Calculated properties

Mg2NiI6 in P-31m by r2SCAN+U+rVV10 shifted to the HSE06 gap => threshold energy for direct absorption of 1 per micrometer 2.93 eV, theoretical onset energy in excess of the band gap Eg 0.06 eV, threshold energy for direct absorption of 10 per micrometer 3.05 eV, α_dir(589 nm) 0.00 per μm, ideal solar cell efficiency η (thickness L = 0.5 μm, direct absorption) 5.4 %
ZrP2O7 in Pnnm by r2SCAN shifted to the HSE06 gap => threshold energy for direct absorption of 1 per micrometer 6.52 eV, theoretical onset energy in excess of the band gap Eg 0.45 eV, threshold energy for direct absorption of 10 per micrometer 6.67 eV, α_dir(589 nm) 0.00 per μm, ideal solar cell efficiency η (thickness L = 0.5 μm, direct absorption) 0.0 %
Rb2MgNiF6 in P4/mmm by r2SCAN+U shifted to the HSE06 gap => threshold energy for direct absorption of 1 per micrometer 6.63 eV, theoretical onset energy in excess of the band gap Eg 0.11 eV, threshold energy for direct absorption of 10 per micrometer 6.91 eV, α_dir(589 nm) 0.00 per μm, ideal solar cell efficiency η (thickness L = 0.5 μm, direct absorption) 0.0 %
Na3Ga(SO4)3 in R-3 by r2SCAN shifted to the HSE06 gap => threshold energy for direct absorption of 1 per micrometer 7.47 eV, theoretical onset energy in excess of the band gap Eg 0.51 eV, threshold energy for direct absorption of 10 per micrometer 7.94 eV, α_dir(589 nm) 0.00 per μm, ideal solar cell efficiency η (thickness L = 0.5 μm, direct absorption) 0.0 %
SrCdF4 in I41/a by r2SCAN shifted to the HSE06 gap => threshold energy for direct absorption of 1 per micrometer 6.99 eV, theoretical onset energy in excess of the band gap Eg 0.56 eV, threshold energy for direct absorption of 10 per micrometer 7.36 eV, α_dir(589 nm) 0.00 per μm, ideal solar cell efficiency η (thickness L = 0.5 μm, direct absorption) 0.0 %
C16H10Br2O3 in P-1 by r2SCAN+rVV10 shifted to the HSE06 gap => threshold energy for direct absorption of 1 per micrometer 3.42 eV, theoretical onset energy in excess of the band gap Eg 0.02 eV, threshold energy for direct absorption of 10 per micrometer 3.42 eV, α_dir(589 nm) 0.00 per μm, ideal solar cell efficiency η (thickness L = 0.5 μm, direct absorption) 1.6 %
FeSe2O5 in C2/c by r2SCAN+U shifted to the HSE06 gap => threshold energy for direct absorption of 1 per micrometer 2.85 eV, theoretical onset energy in excess of the band gap Eg 0.12 eV, threshold energy for direct absorption of 10 per micrometer 4.33 eV, α_dir(589 nm) 0.00 per μm, ideal solar cell efficiency η (thickness L = 0.5 μm, direct absorption) 4.6 %
Cd2Ru(CN)6 in P-31m by r2SCAN shifted to the HSE06 gap => threshold energy for direct absorption of 1 per micrometer 4.07 eV, theoretical onset energy in excess of the band gap Eg 0.03 eV, threshold energy for direct absorption of 10 per micrometer 4.52 eV, α_dir(589 nm) 0.00 per μm, ideal solar cell efficiency η (thickness L = 0.5 μm, direct absorption) 0.0 %